Simulation summary

monoclinic gallium sesquitelluride (space group Cc) | LDA | unit-cell volume 594.2 Å³ | number of formula units Z 4
orthorhombic osmium(IV) sulfide (space group Pnnm) | PET-OMAD-S (machine-learned potential) | unit-cell volume (6 atoms) 91.46 Å³
hexagonal HfWN2 (hafnium tungsten nitride) (space group P-6m2) | r2SCAN | unit-cell volume 43.30 Å³ | number of atoms in the cell 4
MnFe3PtCo (space group Pmm2) | LDA (remark: doubtful) | unit-cell volume 65.26 Å³ | number of atoms in the cell 6
triclinic manganese tungsten oxide (space group P-1) | HISS (remark: not the ground state) | unit-cell volume (Z = 2) 138.1 Å³
rhombohedral bismuth sulphide (space group R-3c) | SevenNet-0 (machine-learned potential) | unit-cell volume (hexagonal axes, Z = 6) 843.0 Å³
tetragonal La8GeSb5 (space group I-4) | r2SCAN+rVV10 | unit-cell volume (Z = 2) 896.0 Å³
CsCu2NbTe4 (space group Pna21) | r2SCAN+rVV10 | unit-cell volume (32 atoms) 1014 Å³
SrMgZn4P4 (space group P2/m) | PBEsol | unit-cell volume (Z = 1) 185.2 Å³
tetragonal Zr5RuSn2 intermetallic (space group I4/mcm) | r2SCAN | unit-cell volume (Z = 4) 702.1 Å³
tetragonal Sn3CoNi12 intermetallic (space group P4/mmm) | MACE-MPA-0 (machine-learned potential) | unit-cell volume (16 atoms) 198.3 Å³
orthorhombic CaMgPd intermetallic (space group Pnma) | r2SCAN | unit-cell volume 268.2 Å³ | number of formula units Z 4
trigonal Ge2SiH (space group P-3) | r2SCAN+rVV10 | unit-cell volume (Z = 6) 433.7 Å³
CuO (space group P4/mbm) | r2SCAN | unit-cell volume 81.20 Å³ | number of atoms in the cell 8
BaFePtP2 (space group F222) | PBEsol | unit-cell volume (20 atoms) 379.6 Å³
MgCu2 (space group Fd-3m) | PBEsol | unit-cell volume 334.6 Å³ | number of atoms in the cell 24